MS-B86bl run on AlAu2Cu9 in P-3m1 finished: conventional cell volume = 152.4 Å³, number of formula units Z = 1
r²SCAN run on orthorhombic AsBGa2In3Sb5 in Pmm2, #25 finished: conventional cell volume = 346.6 Å³, number of atoms in the cell = 12
GGA-PBEsol run on trigonal C5Hf3NZr3 in P31m, #157 finished: conventional cell volume (Z = 1) = 147.8 Å³
r²SCAN run on orthorhombic Cd3Hg2S4Se in Imm2, #44 finished: conventional cell volume = 527.8 Å³, number of atoms in the cell = 20
DFT-LDA run on orthorhombic germanium selenide in Ibam, #72 finished: conventional cell volume (Z = 8) = 354.7 Å³
r²SCAN run on hexagonal CuLaPt in P-62m, #189 finished: conventional cell volume (9 atoms) = 188.5 Å³
r²SCAN+rVV10 run on Ba3BiO in Pm-3m finished: conventional cell volume = 158.5 Å³, number of atoms in the cell = 5
GGA-PBEsol run on monoclinic Al5InN6 in Cm, #8 finished: conventional cell volume (24 atoms) = 269.1 Å³, volume per atom = 11.21 Å³
r²SCAN+rVV10 run on orthorhombic cadmium ferrite in Imma, #74 finished: conventional cell volume = 321.8 Å³, number of formula units Z = 4, volume per atom = 11.49 Å³
r²SCAN run on La2AsO2 in Cmce finished: conventional cell volume (40 atoms) = 899.2 Å³, volume per atom = 22.48 Å³
r²SCAN+rVV10 run on tetragonal Al4BiSb3 in I-42m, #121 finished: conventional cell volume (Z = 2) = 477.0 Å³, volume per atom = 29.81 Å³
r²SCAN run on tetragonal AlGaSe4Zn in I-4, #82 finished: conventional cell volume = 338.9 Å³, number of atoms in the cell = 14, volume per atom = 24.21 Å³
GGA-PBE run on rhombohedral Co6Cr5Ni6Pr2 in R-3m, #166 finished: conventional cell volume (hexagonal axes, Z = 3) = 745.0 Å³, volume per atom = 13.07 Å³
r²SCAN run on monoclinic AsGaMn2Ni2 in P21/m, #11 finished: conventional cell volume (12 atoms) = 163.7 Å³
r²SCAN+rVV10 run on orthorhombic CeLiSe4U in Imma, #74 finished: conventional cell volume (Z = 4) = 839.4 Å³
PET-OMat-S (machine-learned potential) run on K3In2Br5 in I4/mmm finished: conventional cell volume = 752.0 Å³, number of formula units Z = 2
r²SCAN+rVV10 run on spinel zinc thioaluminate finished: conventional cell volume = 996.2 Å³, number of formula units Z = 8
GGA-PBEsol run on trigonal HgSeSn in P3m1, #156 finished: conventional cell volume (3 atoms) = 79.10 Å³, volume per atom = 26.37 Å³
r²SCAN run on rhombohedral C2MnN2Pd in R-3m, #166 finished: conventional cell volume (hexagonal axes) = 225.2 Å³, number of atoms in the cell = 18
r²SCAN run on anatase titanium dioxide finished: conventional cell volume (Z = 4) = 137.6 Å³, volume per atom = 11.47 Å³
MS2 run on NaAlO2 in I-42d finished: conventional cell volume = 193.4 Å³, number of formula units Z = 4
SevenNet-l3i5 (machine-learned potential) run on orthorhombic AgLaO3 in Ama2, #40 finished: conventional cell volume (Z = 4) = 309.6 Å³, volume per atom = 15.48 Å³
HSE run on tetragonal silver iron sulfide in I-4, #82 finished: conventional cell volume (16 atoms) = 342.7 Å³
r²SCAN+D4 run on InGaNAs in Pmc21 finished: conventional cell volume = 147.8 Å³, number of formula units Z = 2, volume per atom = 18.47 Å³